GFN1-xTB (tight binding) predicts that SnSi5C6 in P31m has a unit-cell volume (Z = 1) of 138.9 Å³.
DFT (r2SCAN) gives Ag2Ta4O11 in R-3c a unit-cell volume (hexagonal axes, 102 atoms) of 1235 Å³.
DFT (r2SCAN) predicts that Ni₂ZnPb₄ in C2/m has a unit-cell volume of 306.6 Å³, a number of formula units Z of 2 and a volume per atom of 21.90 Å³.
DFT (r2SCAN) gives Sc₂Se in P6₃mc a unit-cell volume of 136.1 Å³, a number of formula units Z of 2 and a volume per atom of 22.68 Å³.
r2SCAN+rVV10 predicts that NaTl₂InI₆ in R3 has a unit-cell volume (hexagonal axes) of 1194 Å³ and a number of formula units Z of 3.
DFT (r2SCAN) predicts that Y₄As₃Te in Pm3̄m has a unit-cell volume (8 atoms) of 206.4 Å³.
hybrid DFT (HSE06) gives Li4Be2SnGe in P-4m2 a unit-cell volume of 107.3 Å³ and a number of atoms in the cell of 8.
DFT (r2SCAN) gives BaAl₂Si₂ in P4/nmm a unit-cell volume of 220.2 Å³ and a number of atoms in the cell of 10.
r2SCAN+U predicts that manganese(II) metasilicate clinopyroxene has a unit-cell volume (Z = 8) of 460.4 Å³.
SevenNet-0 (machine-learned potential) gives Mg₅Pd₆Sn in P2/m (remark: doubtful) a unit-cell volume of 198.3 Å³ and a number of formula units Z of 1.
r2SCAN+D3(BJ) gives SbS₂ in C2/m a unit-cell volume (Z = 4) of 277.3 Å³ and a volume per atom of 23.11 Å³.
r2SCAN+rVV10 gives BaMoF₆ in R3̄m a unit-cell volume (hexagonal axes) of 351.3 Å³ and a number of formula units Z of 3.
DFT (PBEsol) predicts that Li5BiO in F-43m has a unit-cell volume (Z = 4) of 477.1 Å³ and a volume per atom of 17.04 Å³.
DFT (PBEsol) predicts that PbRuO2S in P4/mmm has a unit-cell volume of 74.61 Å³ and a number of formula units Z of 1.
DFT (r2SCAN) gives CoBe4Ga in F-43m a unit-cell volume of 210.2 Å³, a number of atoms in the cell of 24 and a volume per atom of 8.760 Å³.
revPBE gives Hf₅Sn₃ in P6₃/mcm a unit-cell volume of 360.3 Å³ and a number of formula units Z of 2.